Simulation summary

| Formula | Space group | System | Theory | Remark | Result |
|---|---|---|---|---|---|
| CaMo₂O₄ | Fd-3m | - | r²SCAN+U | - | band-gap shift per unit pressure 15.0 meV/GPa; calculated derivative of the band gap with respect to ln V -2.10 eV; calculated direct-gap volume deformation potential aV -1.72 eV; slope of ln(magnetic moment) vs. ln(volume) 0.29; bulk modulus of elasticity 140 GPa |
| β-Ga₂O₃ | - | Hf_Ga-Be_Ga associate | HSE06 hybrid DFT | - | net spin moment at charge +1 1 Bohr magnetons; net spin moment at charge 0 0 Bohr magnetons |
| USn2S4 | Pbam | - | r²SCAN+rVV10 | - | nearest-neighbour Sn–S distance 2.62 Å; nearest-neighbour U–S distance 2.68 Å |
| Ca₃B₂N₄ | Pnnm | T = 300 K | r2SCAN meta-GGA | - | cutoff frequency for 50% of the phonon heat transport in 100 nm grains 72 1/cm; cutoff frequency for 90% of the phonon heat transport in 100 nm grains 308 1/cm |
| La₂CrO₂Se₂ | P-1 | - | r2SCAN meta-GGA | - | mean atoms-in-molecules (AIM) basin volume for La 20.1 Å3; mean atoms-in-molecules (AIM) basin volume for Cr 11.8 Å3; mean atoms-in-molecules (AIM) basin volume for O 12.9 Å3; mean atoms-in-molecules (AIM) basin volume for Se 31.7 Å3 |
| CaTiO3/K0.5Na0.5TaO3 on AgTaO3(001) | - | - | a dielectric-dependent hybrid with spin–orbit coupling | this method failed a lab check: barrier for electrons | conduction band lineup (K₀.₅Na₀.₅TaO₃ measured from CaTiO₃) -0.066 eV |
| VAs₂ | C2/m | p-type carriers | HSE06 with spin–orbit coupling | - | (PF/τ)_max (300 K) 4.4 ×10¹⁰ W/(m K² s); (PF/τ)_max (600 K) 14 ×10¹⁰ W/(m K² s); (PF/τ)_max (900 K) 19 ×10¹⁰ W/(m K² s) |
| Ta2V4Ga3N3 | C2/c | - | r2SCAN meta-GGA | - | heat of formation -0.82 eV per atom |
| Pd₄AuIn | C2/m | - | r2SCAN meta-GGA | - | elastic constant C46 -16.5 GPa |
| HfIn3 | I4/mmm | - | r2SCAN meta-GGA | - | R at λ = 450 nm 64 %; R at λ = 550 nm 64 %; R at λ = 633 nm 61 %; R at λ = 650 nm 60 % |
| Ni₈Ir₂Ge | C2/m | - | r2SCAN meta-GGA | - | calculated Eg 0.00 eV |
| CaTcO₃ | Pnma | - | r2SCAN meta-GGA | - | average net Bader charge per Ca atom 1.60 e; average net Bader charge per Tc atom 2.09 e; average net Bader charge per O atom -1.23 e |